r2SCAN+rVV10 run on Pd3Bi (space group Pmmn) finished: unit cell volume (Z = 2) = 136.0 Å³
B3LYP run on Cu16O24PtSi7 (space group Pm) finished: volume of the unit cell (48 atoms) = 682.1 Å³, volume per atom = 14.21 Å³
HSE06+D3 run on BiCaIMg (space group R-3m) finished: cell volume V (hexagonal axes, 24 atoms) = 831.8 Å³, volume per atom = 34.66 Å³
MACE-MPA-0 (machine-learned potential) run on InSc2Se4Tl (space group P2/m) finished: cell volume V (Z = 1) = 210.4 Å³, volume per atom = 26.30 Å³
rigid-ion Morse (force field) run on ScAl3O6 (space group R-3) finished: conventional cell volume (hexagonal axes, 60 atoms) = 554.4 Å³
RPBE run on InLu2N4Sc (space group I-4m2) finished: unit cell volume = 214.1 Å³, number of atoms in the cell = 16
MACE-MPA-0 (machine-learned potential) run on Nb4Mo3Ir (space group Pmmm) finished: unit cell volume = 133.8 Å³, number of atoms in the cell = 8, volume per atom = 16.73 Å³
r2SCAN run on Cu6PtO8 (space group Immm) finished: unit-cell volume = 341.7 Å³, number of formula units Z = 2, volume per atom = 11.39 Å³
r2SCAN+U run on Fe21Ga9O40 (space group C2) finished: unit cell volume (Z = 2) = 1490 Å³
Stillinger-Weber (force field) run on ZnHgTe2 (space group P3m1) finished: volume of the unit cell (4 atoms) = 123.5 Å³
PBEsol run on C3SiTiW (space group P3m1) finished: unit-cell volume (6 atoms) = 71.69 Å³
SevenNet-0 (machine-learned potential) run on Co3Cu2Pt (space group Cmmm) finished: unit cell volume (12 atoms) = 148.5 Å³
rev-vdW-DF2 run on AsLaPt (space group I41md) finished: volume of the conventional unit cell (12 atoms) = 271.7 Å³, volume per atom = 22.64 Å³
r2SCAN+U run on AlFeLi2O4 (space group I-4) finished: cell volume = 169.4 Å³, number of formula units Z = 2, volume per atom = 10.59 Å³
r2SCAN run on Br6GePbRb2 (space group Pc) finished: cell volume V (20 atoms) = 742.2 Å³
r2SCAN run on La3Co2C3 (space group P-62m) finished: volume of the conventional unit cell = 134.1 Å³, number of formula units Z = 1
HSE06 run on Br6InMnV (space group P312) finished: unit cell volume = 257.0 Å³, number of atoms in the cell = 9
r2SCAN run on ZrSnO4 (space group I41md) finished: volume of the unit cell = 301.4 Å³, number of formula units Z = 4, volume per atom = 12.56 Å³
r2SCAN run on B8 beryllium telluride finished: volume of the unit cell = 77.67 Å³, number of atoms in the cell = 4
MACE-MPA-0 (machine-learned potential) run on chalcopyrite cadmium tin arsenide finished: cell volume = 470.0 Å³, number of atoms in the cell = 16
PBEsol run on DyO2Rb (space group R-3m) finished: volume of the unit cell (hexagonal axes) = 201.2 Å³, number of atoms in the cell = 12
GFN1-xTB (tight binding) run on Al7AsN2P4 (space group R3m) finished: conventional cell volume (hexagonal axes) = 798.5 Å³, number of formula units Z = 3, volume per atom = 19.01 Å³
r2SCAN+rVV10 run on GaSbSeSi (space group R3m) finished: conventional cell volume (hexagonal axes) = 319.0 Å³, number of atoms in the cell = 12
PBEsol run on Bi3ClO4 (space group C2/c) finished: unit cell volume = 588.2 Å³, number of formula units Z = 4